## amorphous Si0.87Sc0.13O1.34N0.4
r²SCAN results
remark: a learned potential made the glass
form. energy: -2.493 eV/atom

## amorphous S53.9Se16.1Sb13As11Si6
r2SCAN+D3 results
remark: a learned potential made the glass; the network and its density may be an artifact of the potential
form. energy: -0.169 eV/atom

## amorphous Si0.46Al0.44Ti0.1O1.27N0.34
r²SCAN results
remark: a learned potential made the glass
form. energy: -2.567 eV/atom